We ran r2SCAN+rVV10 on triclinic Sr₂InS₄ (P-1) and found that its Bader volume averaged over Sr sites is 18.9 Å³, its Bader volume averaged over In sites is 17.6 Å³ and its Bader volume averaged over S sites is 30.1 Å³.

When orthorhombic Y₂Rh₂Ir₃B₄ (Fmmm) is calculated with r2SCAN, the elastic stiffness C11 is 428 GPa, the elastic stiffness C12 is 119 GPa, the elastic stiffness C13 is 116 GPa, the elastic stiffness C22 is 351 GPa, the elastic stiffness C23 is 156 GPa and the elastic stiffness C33 is 414 GPa.

When Ba2Ge2Bi (P63/mmc) is calculated with r2SCAN, the magnetic moment per atom is 0.00 μ_B/atom.

We ran r2SCAN+rVV10 on Al-Si-O glass (cation ratio Al:Si = 66:34) (remark: a learned potential made the glass) and found that its phonon heat capacity C_v(100 K) in the harmonic approximation is 0.237 kJ/(kg K), its phonon heat capacity C_v(150 K) in the harmonic approximation is 0.404 kJ/(kg K), its phonon heat capacity C_v(200 K) in the harmonic approximation is 0.549 kJ/(kg K), its phonon heat capacity C_v(250 K) in the harmonic approximation is 0.670 kJ/(kg K), its phonon heat capacity C_v(300 K) in the harmonic approximation is 0.768 kJ/(kg K) and its phonon heat capacity C_v(400 K) in the harmonic approximation is 0.909 kJ/(kg K).

We ran r2SCAN on a neutral O vacancy (V(O)) (next to 2 Ir and 1 Ru) in rhombohedral RuIr₃O₈ (R-3) (24-atom cell) and found that its average outward movement of the atoms coordinating the defect site is -0.023 angstrom and its maximum atomic displacement in the host lattice is 0.075 angstrom.

We ran r2SCAN on hexagonal NaBaP (P-62m) and found that its max. principal κ_L (300 K, BTE, r2SCAN) is 2.50 W/m·K.

When monoclinic V₄As₃ (C2/m) is calculated with r2SCAN, the interband ε_2 at 0.5 eV is 41, the interband ε_2 at 0.75 eV is 33, the interband ε_2 at 1 eV is 27, the interband ε_2 at 1.25 eV is 25, the interband ε_2 at 1.5 eV is 22 and the interband ε_2 at 2 eV is 18.

When tetragonal MnFe₃Ni₁₂ (P4/mmm) is calculated with r2SCAN, the v_t (polycrystal) is 3.524 km/s and the Θ_D (elastic) is 526.4 K.

When Ga7P2As3Sb2 (Cm) (at 1 GPa) is calculated with r2SCAN, the largest As–ligand distance in the first coordination shell is 2.474 angstrom and the volume change is -1.423 %.

When ZnBeS2 (Pmn21) (at 600 K) is calculated with r2SCAN, the median MFP of heat-carrying phonons is 86 nm, the median group velocity of heat-carrying phonons is 3.2 km/s and the median relaxation time τ of the heat carriers is 24 ps.

We ran HSE06 on tetragonal Zr₂Ta₃NbN₂ (P4mm) (-1.6% biaxial strain in the (001) plane) and found that its computed VBM–CBM gap is 0.00 eV.

We ran r2SCAN on monoclinic Mg₇Ga₅ (C2/m) and found that its average volume per atom is 19.7 Å^3/atom.